Calculated properties

Task: estimate the HSE06 with r2SCAN's spin-orbit shift result for a vertical Sb2Te3/Mo0.5W0.5Se2 heterostructure of monolayers.
Answer: calculated band gap E_g of the bottom layer 1.759 eV and calculated band gap E_g of the top layer 0.718 eV

Task: estimate the HSE06 with r2SCAN's spin-orbit shift result for a vertical LaOCl/Mo0.25W0.75Se2 heterostructure of monolayers.
Answer: calculated band gap E_g of the bottom layer 1.74 eV and calculated band gap E_g of the top layer 5.90 eV